Simulation summary

hexagonal GaTe (P63/mmc), electrons by PBEsol on HSE06 bands with spin–orbit coupling -> conductivity mass at 300 K (a) 0.27 m_e, conductivity mass at 300 K (c) 0.31 m_e